DFT results

Cs2K2RuO4 (C2/m) | r²SCAN | energy separation to the next valence band of the same spin 0.00 eV
Pd<sub>16</sub>Ga<sub>6</sub>O<sub>25</sub> (Cm) | a learned potential, on a structure that the potential relaxed and DFT didn't | volume of the MLFF-optimized structure without DFT optimization 11.57 Å³/atom | energy of formation ΔE<sub>f</sub> from a machine-learned interatomic potential at the geometry optimized with that potential rather than DFT -1.080 eV atom⁻¹ | MLIP energy above competing phases (MLIP-relaxed structure, no DFT relaxation) 48 meV per atom
CsAgHfF6 (P312) | PET-MAD-S 1.6 (machine-learned potential) | bulk modulus B 23 GPa
Sr<sub>3</sub>BO<sub>5</sub> (I4/mcm) | r²SCAN | DOS at E<sub>F</sub> 0.44 per eV per atom
In0.5Ga0.5P/In0.5Al0.0625Ga0.4375P on GaAs(001) | HSE06+SOC | electron barrier from In<sub>0.5</sub>Ga<sub>0.5</sub>P into In<sub>0.5</sub>Al<sub>0.0625</sub>Ga<sub>0.4375</sub>P 0.0404 eV | hole barrier from In<sub>0.5</sub>Ga<sub>0.5</sub>P into In<sub>0.5</sub>Al<sub>0.0625</sub>Ga<sub>0.4375</sub>P 0.0337 eV | theoretical band gap E<sub>g</sub> of In<sub>0.5</sub>Ga<sub>0.5</sub>P 1.94 eV | theoretical band gap E<sub>g</sub> of In<sub>0.5</sub>Al<sub>0.0625</sub>Ga<sub>0.4375</sub>P 2.01 eV
Tl<sub>2</sub>SnPbBr<sub>6</sub> (R3) | GGA-PBEsol | m<sub>e</sub>* 0.56 m_0
CaMoO<sub>3</sub> (C2/c) | r²SCAN+U | energy above the convex hull 31 meV per atom | mass density 5.02 g/cm^3; vs lab value: CaMoO3 (perovskite type, Pnma): density 5.171 g/cm³ (X-ray cell volume)
CsInVCl<sub>6</sub> (P312), parallel spin configuration | GGA-PBEsol | unit-cell parameter a 6.499 Å | c 7.684 Å | mass density 3.021 g/cm^3 | average nearest-neighbour interatomic distance 2.552 Å
Li<sub>2</sub>CN<sub>2</sub> (dilithium cyanamide) (I4/mmm), V<sub>N</sub>, at the chemical potential limit most favorable to the defect | r²SCAN with HSE06 band edges | energy of formation for net charge +1 with the electron chemical potential at the VBM -1.58 eV | energy of formation for net charge 0 with the electron chemical potential at the VBM 2.09 eV | energy of formation for net charge -1 with the electron chemical potential at the VBM 6.80 eV
C<sub>10</sub>H<sub>10</sub>OS (P-1) | r²SCAN+rVV10 shifted to the HSE06 gap | index of refraction at 589 nm for light polarized 38° from the c-axis 1.65 | n (λ = 589 nm, E at 5° to a) 1.87 | index of refraction at 589 nm along a principal axis tilted 41° from b 1.96
defect chalcopyrite CdGa2S4 (I-4) | vdW-DF-cx | ΔE<sub>f</sub> -0.7 eV atom⁻¹
BaSrHfZrO6 (P21) | r²SCAN | rms vibrational amplitude of Hf in the a direction at 298 K 0.055 Å | rms displacement of Hf along the b axis at 298 K 0.055 Å | root mean square atomic displacement (Hf, ∥ c, 298 K) 0.056 Å | rms vibrational amplitude of Zr in the a direction at 298 K 0.056 Å | rms displacement of Zr along the b axis at 298 K 0.057 Å | root mean square atomic displacement (Zr, ∥ c, 298 K) 0.057 Å